First-principles data

Q: What does r2SCAN+rVV10 give for Y<sub>8</sub>AgGe<sub>3</sub>Te<sub>4</sub> [R-3m]?
A: The ω<sub>p</sub> is 2.06 eV, the r.m.s. Fermi speed is 3.17 ×10⁵ m/s, the bulk resistivity × electron mean free path is 38.7 ×10⁻¹⁶ Ω m², the lowest Drude plasma frequency is 1.95 eV, the plasma frequency along the direction where it is highest is 2.25 eV and the resistivity × MFP along the best axis is 32.3 ×10⁻¹⁶ Ω m².

Q: What does DFT-r2SCAN give for vanadium molybdenum aluminum carbide (V<sub>2</sub>Mo<sub>4</sub>Al<sub>3</sub>C<sub>3</sub>) [C2/c]?
A: The ω<sub>p</sub> is 3.88 eV, the r.m.s. Fermi speed is 3.21 ×10⁵ m/s, the bulk resistivity × electron mean free path is 12.5 ×10⁻¹⁶ Ω m², the lowest Drude plasma frequency is 2.19 eV, the plasma frequency along the direction where it is highest is 4.51 eV and the resistivity × MFP along the best axis is 9.74 ×10⁻¹⁶ Ω m².

Q: What does DFT-r2SCAN give for Ca<sub>3</sub>IrAg intermetallic [Fmmm]?
A: The ω<sub>p</sub> is 3.42 eV, the r.m.s. Fermi speed is 5.15 ×10⁵ m/s, the bulk resistivity × electron mean free path is 23.0 ×10⁻¹⁶ Ω m², the lowest Drude plasma frequency is 2.95 eV, the plasma frequency along the direction where it is highest is 3.98 eV and the resistivity × MFP along the best axis is 17.2 ×10⁻¹⁶ Ω m².

Task: estimate the DFT-r2SCAN result for MgHfIr<sub>2</sub> intermetallic [P4/mmm].
Answer: ω<sub>p</sub> 2.89 eV, r.m.s. Fermi speed 4.78 ×10⁵ m/s, bulk resistivity × electron mean free path 33.9 ×10⁻¹⁶ Ω m², lowest Drude plasma frequency 0.80 eV, plasma frequency along the direction where it is highest 3.50 eV and resistivity × MFP along the best axis 23.5 ×10⁻¹⁶ Ω m²

Task: estimate the DFT-r2SCAN result for ZrCo<sub>2</sub>Ga<sub>5</sub> intermetallic [I4/mmm].
Answer: ω<sub>p</sub> 3.64 eV, r.m.s. Fermi speed 4.33 ×10⁵ m/s, bulk resistivity × electron mean free path 17.8 ×10⁻¹⁶ Ω m², lowest Drude plasma frequency 3.01 eV, plasma frequency along the direction where it is highest 3.91 eV and resistivity × MFP along the best axis 15.4 ×10⁻¹⁶ Ω m²

Task: estimate the DFT-r2SCAN result for Ag2Zn [I4/mmm].
Answer: ω<sub>p</sub> 8.91 eV, r.m.s. Fermi speed 13.9 ×10⁵ m/s, bulk resistivity × electron mean free path 8.82 ×10⁻¹⁶ Ω m², lowest Drude plasma frequency 8.12 eV, plasma frequency along the direction where it is highest 9.28 eV and resistivity × MFP along the best axis 8.18 ×10⁻¹⁶ Ω m²

Q: What does DFT-r2SCAN give for Ba2Au3Al [Pmm2]?
A: The ω<sub>p</sub> is 3.85 eV, the r.m.s. Fermi speed is 5.33 ×10⁵ m/s, the bulk resistivity × electron mean free path is 19.2 ×10⁻¹⁶ Ω m², the lowest Drude plasma frequency is 3.23 eV, the plasma frequency along the direction where it is highest is 4.40 eV and the resistivity × MFP along the best axis is 15.5 ×10⁻¹⁶ Ω m².

Q: What does DFT-r2SCAN give for CaGa2Ge [Pnma]?
A: The ω<sub>p</sub> is 2.87 eV, the r.m.s. Fermi speed is 5.43 ×10⁵ m/s, the bulk resistivity × electron mean free path is 36.3 ×10⁻¹⁶ Ω m², the lowest Drude plasma frequency is 1.52 eV, the plasma frequency along the direction where it is highest is 4.41 eV and the resistivity × MFP along the best axis is 17.5 ×10⁻¹⁶ Ω m².

Q: What does DFT-r2SCAN give for ZrTiRh<sub>4</sub>Zn<sub>2</sub> intermetallic [P4/mmm]?
A: The ω<sub>p</sub> is 2.66 eV, the r.m.s. Fermi speed is 5.08 ×10⁵ m/s, the bulk resistivity × electron mean free path is 37.4 ×10⁻¹⁶ Ω m², the lowest Drude plasma frequency is 2.50 eV, the plasma frequency along the direction where it is highest is 2.94 eV and the resistivity × MFP along the best axis is 29.4 ×10⁻¹⁶ Ω m².

Task: estimate the DFT-r2SCAN result for La<sub>2</sub>MgAg<sub>4</sub>Al<sub>3</sub> intermetallic [P-4m2].
Answer: ω<sub>p</sub> 3.94 eV, r.m.s. Fermi speed 4.45 ×10⁵ m/s, bulk resistivity × electron mean free path 15.8 ×10⁻¹⁶ Ω m², lowest Drude plasma frequency 3.19 eV, plasma frequency along the direction where it is highest 4.27 eV and resistivity × MFP along the best axis 13.5 ×10⁻¹⁶ Ω m²

Q: What does DFT-r2SCAN give for ScZn<sub>2</sub>Al intermetallic [Amm2]?
A: The ω<sub>p</sub> is 4.78 eV, the r.m.s. Fermi speed is 5.31 ×10⁵ m/s, the bulk resistivity × electron mean free path is 12.8 ×10⁻¹⁶ Ω m², the lowest Drude plasma frequency is 4.65 eV, the plasma frequency along the direction where it is highest is 4.86 eV and the resistivity × MFP along the best axis is 11.6 ×10⁻¹⁶ Ω m².

Q: What does DFT-r2SCAN give for LaIr2Ga3 [Cmcm]?
A: The ω<sub>p</sub> is 3.98 eV, the r.m.s. Fermi speed is 4.98 ×10⁵ m/s, the bulk resistivity × electron mean free path is 16.9 ×10⁻¹⁶ Ω m², the lowest Drude plasma frequency is 3.63 eV, the plasma frequency along the direction where it is highest is 4.41 eV and the resistivity × MFP along the best axis is 14.8 ×10⁻¹⁶ Ω m².

Q: What does DFT-r2SCAN give for palladium platinum aluminum silicide (Pd<sub>3</sub>PtAl<sub>3</sub>Si) [R3]?
A: The ω<sub>p</sub> is 4.40 eV, the r.m.s. Fermi speed is 7.08 ×10⁵ m/s, the bulk resistivity × electron mean free path is 19.0 ×10⁻¹⁶ Ω m², the lowest Drude plasma frequency is 4.26 eV, the plasma frequency along the direction where it is highest is 4.66 eV and the resistivity × MFP along the best axis is 16.8 ×10⁻¹⁶ Ω m².

Q: What does DFT-r2SCAN give for La<sub>2</sub>Pt<sub>4</sub>Zn<sub>3</sub>Al intermetallic [P-4m2]?
A: The ω<sub>p</sub> is 4.18 eV, the r.m.s. Fermi speed is 5.28 ×10⁵ m/s, the bulk resistivity × electron mean free path is 15.4 ×10⁻¹⁶ Ω m², the lowest Drude plasma frequency is 3.45 eV, the plasma frequency along the direction where it is highest is 4.50 eV and the resistivity × MFP along the best axis is 13.2 ×10⁻¹⁶ Ω m².

Task: estimate the DFT-r2SCAN result for Sc<sub>12</sub>MgFe<sub>6</sub> intermetallic [Im-3].
Answer: ω<sub>p</sub> 1.88 eV, r.m.s. Fermi speed 1.66 ×10⁵ m/s, bulk resistivity × electron mean free path 25.2 ×10⁻¹⁶ Ω m² and degree of transport spin polarisation 23 %

Task: estimate the DFT-r2SCAN result for Pt<sub>5</sub>Ag<sub>6</sub> intermetallic [C2/m].
Answer: ω<sub>p</sub> 5.09 eV, r.m.s. Fermi speed 5.43 ×10⁵ m/s, bulk resistivity × electron mean free path 12.1 ×10⁻¹⁶ Ω m², lowest Drude plasma frequency 3.97 eV, plasma frequency along the direction where it is highest 6.35 eV and resistivity × MFP along the best axis 8.47 ×10⁻¹⁶ Ω m²

Task: estimate the DFT-r2SCAN result for potassium calcium fluoride (K<sub>3</sub>Ca<sub>4</sub>F<sub>12</sub>) [Im-3].
Answer: ω<sub>p</sub> 0.50 eV, r.m.s. Fermi speed 0.39 ×10⁵ m/s, bulk resistivity × electron mean free path 86.3 ×10⁻¹⁶ Ω m² and degree of transport spin polarisation -100 %

Q: What does DFT-r2SCAN give for Pt<sub>3</sub>In intermetallic [P6<sub>3</sub>/mmc]?
A: The ω<sub>p</sub> is 3.80 eV, the r.m.s. Fermi speed is 3.26 ×10⁵ m/s, the bulk resistivity × electron mean free path is 12.6 ×10⁻¹⁶ Ω m², the lowest Drude plasma frequency is 3.18 eV, the plasma frequency along the direction where it is highest is 4.79 eV and the resistivity × MFP along the best axis is 8.71 ×10⁻¹⁶ Ω m².

Task: estimate the DFT-r2SCAN result for La<sub>2</sub>Pd<sub>4</sub>GaSn intermetallic [P-3m1].
Answer: ω<sub>p</sub> 4.61 eV, r.m.s. Fermi speed 5.58 ×10⁵ m/s, bulk resistivity × electron mean free path 14.1 ×10⁻¹⁶ Ω m², lowest Drude plasma frequency 2.67 eV, plasma frequency along the direction where it is highest 5.32 eV and resistivity × MFP along the best axis 11.0 ×10⁻¹⁶ Ω m²

Q: What does DFT-r2SCAN give for Ca2Mg3Pt2 [C2/m]?
A: The ω<sub>p</sub> is 4.48 eV, the r.m.s. Fermi speed is 6.04 ×10⁵ m/s, the bulk resistivity × electron mean free path is 15.9 ×10⁻¹⁶ Ω m², the lowest Drude plasma frequency is 4.03 eV, the plasma frequency along the direction where it is highest is 4.73 eV and the resistivity × MFP along the best axis is 14.4 ×10⁻¹⁶ Ω m².

Q: What does DFT-r2SCAN give for Au3In2Ga [C2/c]?
A: The ω<sub>p</sub> is 7.06 eV, the r.m.s. Fermi speed is 10.3 ×10⁵ m/s, the bulk resistivity × electron mean free path is 10.9 ×10⁻¹⁶ Ω m², the lowest Drude plasma frequency is 6.89 eV, the plasma frequency along the direction where it is highest is 7.36 eV and the resistivity × MFP along the best axis is 10.3 ×10⁻¹⁶ Ω m².

Task: estimate the DFT-r2SCAN result for NbCoNiGa intermetallic [F-43m].
Answer: ω<sub>p</sub> 1.40 eV, r.m.s. Fermi speed 1.40 ×10⁵ m/s and bulk resistivity × electron mean free path 44.8 ×10⁻¹⁶ Ω m²

Q: What does DFT-r2SCAN give for calcium platinum arsenide (Ca<sub>2</sub>Pt<sub>3</sub>As) [R-3m]?
A: The ω<sub>p</sub> is 5.35 eV, the r.m.s. Fermi speed is 7.50 ×10⁵ m/s, the bulk resistivity × electron mean free path is 14.0 ×10⁻¹⁶ Ω m², the lowest Drude plasma frequency is 4.25 eV, the plasma frequency along the direction where it is highest is 7.05 eV and the resistivity × MFP along the best axis is 9.08 ×10⁻¹⁶ Ω m².

Task: estimate the DFT-r2SCAN result for Ba<sub>9</sub>Sr<sub>2</sub>Ca intermetallic [P4/mmm].
Answer: ω<sub>p</sub> 1.78 eV, r.m.s. Fermi speed 3.03 ×10⁵ m/s, bulk resistivity × electron mean free path 51.0 ×10⁻¹⁶ Ω m², lowest Drude plasma frequency 1.75 eV, plasma frequency along the direction where it is highest 1.84 eV and resistivity × MFP along the best axis 47.7 ×10⁻¹⁶ Ω m²